DFT results

[r2SCAN] Y3Co13B2 (P6/mmm): total magnetic moment = 17.37 μB/formula unit
[r2SCAN] LaCo4Sn12 (#204): net moment = 0.00 μB/formula unit
[r²SCAN+rVV10] Ba2Ni3 (#164) (remark: the magnetic order is undecided): net moment per formula unit = 0.43 μB
[r²SCAN+U+rVV10] FeF2 (#162): net moment per formula unit = 1.33 μB
[PBEsol] MAX-phase Nb2GeC: total spin moment = 0.00 μB/formula unit
[TM] VOBr2 (#71) (remark: other calculations of this phase find no net moment): total magnetic moment = 1.0 μB per formula unit
[r2SCAN] TaIr3Pd2 (#99): net magnetic moment = 0.00 μB per formula unit
[r2SCAN] Mg2CrPd5 (#55): net magnetic moment = 0.00 μB per formula unit
[HSE06] Ni4Cu3 (I4/mmm) (remark: other calculations of this phase find no net moment): magnetic moment = 2.69 μB/formula unit
[r2SCAN] Cs5H23 (#143): net magnetic moment = 0.00 μB/formula unit
[r²SCAN+D3] Eu2W3O12 (#15): magnetic moment = 12.00 μB per formula unit
[r2SCAN] Na3Li4Cu2Cl11 (P-1) (remark: the magnetic order is undecided): magnetic moment = 2.0 μB/formula unit
[r2SCAN] VCo3Be2 (#65): magnetic moment = 0.00 μB per formula unit
[r2SCAN] CaHfO3 (#63): net moment per formula unit = 0.00 μB
[r2SCAN] SrLa4Ti4O15 (#158): total spin moment per formula unit = 0.00 μB
[r2SCAN] Y2MgPdO5 (#33): total magnetic moment per formula unit = 0.00 μB